Calculated properties

When tetragonal titanium iron aluminum oxide (TiFe2AlO6) (No. 123) is calculated with DFT-r2SCAN, the formation energy is -1.29 eV per atom. When tetragonal CsNa2SbO4 (No. 121) is calculated with r2SCAN shifted to the HSE06 gap, the refractive index at long wavelengths is 1.68, the electronic permittivity is 2.84, the refractive index at 589 nm is 1.71, the birefringence at long wavelengths is 0.010, the birefringence at 589 nm is 0.011 and the Abbe number is 32. When monoclinic potassium thorium tin telluride (K2ThSnTe4) (No. 10) is calculated with r2SCAN+rVV10, the shear modulus is 17.2 GPa, the Young's modulus is 43.2 GPa, the Poisson ratio is 0.26, the density is 5.27 g/cm³, the hydrostatic bulk modulus is 29.0 GPa and the universal anisotropy index is 1.3. When a-(Al0.55B0.45)2O3 is calculated with r2SCAN+rVV10 (remark: a learned potential made the glass; this method failed its lab check; its conductivities tend to be low), the Allen-Feldman thermal conductivity (600 K) is 1.25 W/(m K). When orthorhombic Ba6ZnGa2 intermetallic (No. 71) is calculated with DFT-r2SCAN, the electrons outside the atoms per formula unit is 0.18. When tetragonal WPd3 intermetallic (No. 139) is calculated with DFT-PBEsol, the lowest optical phonon at the zone centre (negative if imaginary) is 123.4 cm⁻¹. When PtWO4 (Cmcm) (no spin) is calculated with DFT-HSE06, the volume is 17.1 Å³ per atom. We ran DFT-HSE06 on monoclinic C6H8CdN6O6 (No. 14) and found that its calculated least direct gap is 5.77 eV and its calculated band gap with spin-orbit coupling is 5.77 eV. We ran DFT-r2SCAN on Sr8CoMn2N8 (C2/m) and found that its field gradient Vzz (Co) is -2.88 ×10²¹ V/m², its field gradient's asymmetry (Co) is 0.12, its quadrupole coupling size (Co) is 29.2 MHz, its highest NQR line (Co) is 6.25 MHz, its field gradient Vzz (Mn) is -2.12 ×10²¹ V/m² and its field gradient's asymmetry (Mn) is 0.07. We ran mBJ on Zn2Ge2PAs3 (C2) and found that its hole mass (harmonic mean over directions) is 0.217 m_e. We ran DFT-PBEsol on orthorhombic TaTiZn4 intermetallic (No. 47) and found that its bulk modulus is 141 GPa. When monoclinic SrZnB2O5 (No. 5) is calculated with DFT-r2SCAN, the electron mass (at 21° from [101]) is 0.44 m_e, the electron mass (along b) is 0.55 m_e and the electron mass (at 6° from [10−1]) is 0.58 m_e. We ran r2SCAN with HSE06 band edges on a phosphorus dopant on a silicon site in beta-SiB3 (Wyckoff site 8i, x = 0.23, y = 0.25, z = 0.56) (remark: further charges may be stable) and found that its emission width at 300 K (hole capture at charge 0) is 0.39 eV. When holes in ZrGeO4 (I41/amd) is calculated with HSE06 + spin-orbit coupling, the Seebeck coefficient at 300 K (doping 1e+18 per cm³) is 722 μV/K, the Seebeck coefficient at 300 K (doping 1e+19 per cm³) is 524 μV/K, the Seebeck coefficient at 300 K (doping 1e+20 per cm³) is 330 μV/K and the Seebeck coefficient at 300 K (doping 1e+21 per cm³) is 152 μV/K. When tetragonal lithium aluminum fluoride (Li2AlF5) (No. 123) is calculated with DFT-PBEsol, the formation energy is -3.02 eV per atom. When orthorhombic Ca3Cu12Sn16VO48 (No. 42) is calculated with DFT-HSE06, the calculated band gap is 1.70 eV.